Computed values

Task: estimate the r2SCAN meta-GGA result for orthorhombic LaAgIn2 in Cmcm, no. 63.
Answer: imaginary part of the interband dielectric function at 0.5 eV 29, imaginary part of the interband dielectric function at 0.75 eV 41, imaginary part of the interband dielectric function at 1 eV 33, imaginary part of the interband dielectric function at 1.25 eV 32, imaginary part of the interband dielectric function at 1.5 eV 32 and imaginary part of the interband dielectric function at 2 eV 24